Simulation summary

* ThOs4As12 (space group Im-3), at 300 K: DFT-r2SCAN median heat-carrier speed 2.4 km s⁻¹
* Ge2MoO6 (space group C2/c): r²SCAN+U C11 128 GPa, C12 57.2 GPa, C13 24.0 GPa, C22 161 GPa, C23 50.9 GPa, C33 187 GPa
* InTe (space group R3m), Br on Te's site, site 3a at 0 0 0.28: r²SCAN+rVV10 with HSE06 band edges zero-phonon line for hole capture in charge state -1 0.54 eV, classical hole capture barrier from the configuration coordinate diagram (initial charge -1) 0.01 eV
* Cs4H2S (space group I-42d): DFT-HSE06 calculated bandgap energy 3.61 eV
* Cs4Au2Te (space group I-42d): DFT-r2SCAN main component Vzz of the EFG tensor at Cs -6.65 ×10²¹ V/m², quadrupole asymmetry parameter for cesium 0.63, size of the Cs NMR quadrupolar coupling CQ 0.552 MHz, position of the highest-frequency peak in the cesium NQR spectrum 0.113 MHz, main component Vzz of the EFG tensor at Te 0.45 ×10²¹ V/m², quadrupole asymmetry parameter for tellurium 0.00
* SrCa2Pd2 (space group C2/c): DFT-r2SCAN unscreened Drude plasma energy 2.82 eV, lowest of the three principal unscreened plasma energies 2.37 eV, lowest bulk plasmon energy 9.13 eV, plasmonic figure of merit −ε′/ε″ at 633 nm 0.75, solar absorptivity of the opaque material 41 %, visible light transmission (VLT) through a 10 nm film 51 %
* cubic LaS(100) on cubic Pt(100): r²SCAN+rVV10 ideal work of separation 3.18 J/m², shortest distance across the interface 2.67 Å, contact potential difference -3.76 eV
* (001)-oriented MnFeTe2 surface (space group P-4m2), top layer Te, then MnFe: r²SCAN+rVV10 cleavage energy 20.6 meV/Å², tensile surface stress τ averaged over in-plane directions 0.0 N/m